DFT results

FeLaRhSi2 (I-4m2) / r2SCAN+SOC / MAE per unit volume: -1.26 MJ/m³ / anisotropy energy E_ani: -0.68 meV per magnetic atom
BaO6PdPt (P312) / r2SCAN+SOC (remark: may be wrong, to judge by measurements) / MAE per unit volume: -34.1 MJ/m³ / anisotropy energy E_ani: -29 meV per magnetic atom
As4MnPt3Sr2 (P-4m2) / r2SCAN+SOC / MAE per unit volume: 0.12 MJ/m³ / magnetization due to electron spin: 0.25 T
Fe8NbY3 (R3m) / r2SCAN+SOC / MAE per unit volume: 0.12 MJ/m³ / anisotropy energy E_ani: 0.016 meV per magnetic atom / anisotropy field: 0.34 T / magnetic hardness parameter κ: 0.44 / theoretical (BH)_max: 143 kJ/m³ / magnetization due to electron spin: 0.87 T
Co9MnVW (R3m) / r2SCAN+SOC / MAE per unit volume: -1.82 MJ/m³ / anisotropy energy E_ani: -0.14 meV per magnetic atom / magnetization due to electron spin: 1.11 T
AuMnZn3 (Cmcm) / r2SCAN+SOC / MAE per unit volume: 1.02 MJ/m³ / anisotropy energy E_ani: 0.47 meV per magnetic atom
Cr2Pd9Au (P4/mmm) / r2SCAN+SOC / MAE per unit volume: -0.50 MJ/m³ / anisotropy energy E_ani: -0.28 meV per magnetic atom
C26H24MnN6O2S2 (P-1) / r2SCAN+SOC / MAE per unit volume: 0.010 MJ/m³ / anisotropy energy E_ani: 0.037 meV per magnetic atom
YCo3ZnB (P6/mmm) / r2SCAN+SOC / MAE per unit volume: -0.73 MJ/m³ / anisotropy energy E_ani: -0.12 meV per magnetic atom / magnetization due to electron spin: 0.32 T
Hf2Co2Ir2GaAl (P-4m2) / r2SCAN+SOC / MAE per unit volume: -4.03 MJ/m³ / anisotropy energy E_ani: -1.5 meV per magnetic atom
Mn2NbPt (P4/mmm) / r2SCAN+SOC / MAE per unit volume: -8.82 MJ/m³ / anisotropy energy E_ani: -1.1 meV per magnetic atom / magnetization due to electron spin: 0.96 T
serrabrancaite (MnPO4·H2O) / r2SCAN+SOC / MAE per unit volume: 0.59 MJ/m³ / anisotropy energy E_ani: 0.33 meV per magnetic atom